{"formula": "BiLaS3", "sg": "P21/m", "xc": "r2SCAN+SOC", "remark": "The undoped crystal's own electrons and holes change the coefficient by 10 μV/K or more up to 10¹⁸ per cm³ at 900 K, and the second set's often at heavier doping and lower temperature too. Those values hang on the gap, and on giving electrons and holes the same relaxation time. r2SCAN usually makes a gap too narrow. HSE06 gives these bands a gap of 1.32 eV", "intrinsic Seebeck coefficient along the direction of highest electrical conductivity at 600 K [μV K⁻¹]": -639, "intrinsic Seebeck coefficient along the direction of highest electrical conductivity at 900 K [μV K⁻¹]": -443, "thermopower S at 600 K (undoped, direction of second-highest electrical conductivity) [μV K⁻¹]": 174, "thermopower S at 900 K (undoped, direction of second-highest electrical conductivity) [μV K⁻¹]": 278, "undoped Seebeck coefficient along the third-best conducting direction at 600 K [μV K⁻¹]": -71, "undoped Seebeck coefficient along the third-best conducting direction at 900 K [μV K⁻¹]": -50}
{"formula": "Br3CsHg", "sg": "P3121", "xc": "r2SCAN+SOC", "thermopower S (undoped, a direction, 900 K) [μV K⁻¹]": -673, "Sc (undoped, 900 K) [μV K⁻¹]": -745}